| Compound | Symmetry | Theory | Formation energy [eV per atom] |
|---|---|---|---|
| Ce₂NSBr₂ | Pmc2₁, #26 | r²SCAN+rVV10 | -2.04 |
| Na₂AgAsSe₄ | I4̄, #82 | rev-vdW-DF2 | -0.45 |
| KHfSe₂F | P2₁/m, #11 | r²SCAN+rVV10 | -2.25 |
| BaMgZnGa2 | I-4m2 | hybrid DFT (HSE06) | -0.34 |
| Cs₂CdHgSb₂ | P6̄m2, #187 | DFT (PBEsol) | -0.39 |
| Sc₃GaO | Pmmm, #47 | MACE-MPA-0 (machine-learned potential) | -1.47 |
| HgFe₂S₂ | I4/mmm, #139 | r²SCAN+rVV10 | -0.37 |
| TiPdCu | I4mm, #107 | RPA@r²SCAN | -0.46 |